DFT results

RuIr2 [P-3m1]
functional: LDA
volume of the conventional unit cell (Z = 1): 41.12 Å³

TaMo2 [P4/mmm]
functional: MS2
volume of the conventional unit cell (Z = 2): 96.87 Å³